First-principles data

SrCoO2F (space group P21) by HSE06 -> total magnetic moment 0.00 μB per formula unit
CsZnRuF6 (space group Imma) by r²SCAN -> total magnetic moment 0.00 μB per formula unit
BaHfN2 (space group P4/nmm) by r2SCAN+rVV10 -> total magnetic moment 0.00 μB per formula unit
AgAlTe2 (silver aluminum ditelluride) (space group I-42d) by r2SCAN+rVV10 -> total magnetic moment 0.00 μB per formula unit
Cu4CoSi2S7 (space group C2) by r2SCAN+rVV10 (remark: not the ground state) -> total magnetic moment 3.00 μB per formula unit
Pt11Bi (space group C2/m) by r2SCAN+rVV10 -> total magnetic moment 0.00 μB per formula unit
YMo2N3 (space group P-3) by r²SCAN -> total magnetic moment 0.00 μB per formula unit
YBiIrSe5 (space group P-3m1) by r2SCAN+rVV10 -> total magnetic moment 0.00 μB per formula unit
Li3Rh2Ga (space group P-3m1) by r²SCAN -> total magnetic moment 0.00 μB per formula unit
CaLaInBr6 (space group P-6) by r²SCAN -> total magnetic moment 0.00 μB per formula unit
IrCo2PtAl4 (space group R-3m) by PBEsol (remark: another spin order may be lower) -> total magnetic moment 1.39 μB per formula unit
MoMn3 (space group Cmcm) by r²SCAN (remark: another spin order may be lower) -> total magnetic moment 2.89 μB per formula unit
ZnGeF6 (space group R-3) by r²SCAN -> total magnetic moment 0.00 μB per formula unit
BaY2H7 (space group I4/mmm) by r²SCAN -> total magnetic moment 0.00 μB per formula unit
PtCuSi (space group Pnma) by r²SCAN -> total magnetic moment 0.00 μB per formula unit
FeCuBi2O6 (space group R3) by HSE06 (remark: not the ground state; doubtful) -> total magnetic moment 3.0 μB per formula unit